KBr (100) [Fm-3m]/ZrSiO4 (110) [I4_1/amd] stack by r2SCAN+rVV10 with HSE06 band edges => valence band discontinuity ΔEv (positive if higher in KBr) 1.58 eV, conduction band discontinuity ΔEc (positive if higher in KBr) 0.61 eV
KFrI2 in R-3m by r2SCAN+rVV10 => n(K 3p) per atom summed over filled states 6.0, occupied K 3p band center relative to the valence band maximum -12.25 eV, n(I 5p) per atom summed over filled states 5.7, occupied I 5p band center relative to the valence band maximum -0.46 eV
PdPt2CoNi in P4mm by PET-OMat-S (machine-learned potential) => mean atomic volume 14 A^3/atom
4H-NbSe2 by r2SCAN+rVV10 => P(EF) -46 %
CaEu2Al6Ge6 in P-31m, -4.5% biaxial strain in the (0001) plane by optPBE-vdW => calculated energy gap 0.0 eV
InAu3Ca3 in Pnma, (100)-oriented surface, Ca-terminated, with In beneath by r2SCAN => workfunction 2.8 eV
AlNaAsH in P6_3mc, at 3 GPa by PBEsol+D3(BJ)-ATM => total (electronic + ionic) dielectric constant 10
In2ZnSc in P4/mmm by HISS => average DOS within approximately ±0.2 eV of the Fermi level 0.245 states/eV per atom, average electron speed at the Fermi level 10.08 10⁵ m/s
GaCdSbS in R3m, C substituting for Sb, in the growth that favours it most by r2SCAN+rVV10 with HSE06 band edges => formation energy at the VBM for charge state 0 2.47 eV, formation energy at the VBM for charge state -1 2.50 eV
ZrVP in Pnma by r2SCAN => ħω_p 2.7 eV, Fermi-surface rms of the electron group velocity 0.32 ×10⁶ m/s, sum of the spin-up and spin-down DOS at the Fermi energy 0.43 per eV per atom, λ 0.32, transport EPC parameter 0.30, phonon energy at which the cumulative transport electron-phonon coupling reaches half its total 27 meV
ferroelectric NbLiO3 in R3c, Cr substituting for Li by HSE06 (remark: further charges may be stable) => ZPL (e⁻ capture at q = +3) 3.58 eV, structural relaxation energy after a defect of charge +3 captures an electron 1.16 eV, avg. phonon energy (e⁻ capture at q = +3) 80 meV, lower limit of the Huang-Rhys parameter for electron capture at q = +3 14.5, configuration-coordinate crossing-point barrier for electron capture by the +3 charge state 1.26 eV, vertical emission energy for radiative electron capture by the +3 state 2.42 eV
UTlCs2Cl6 in Pmmn by r2SCAN+U => ΔE_hull 31 meV/atom, mass density 3.84 g cm⁻³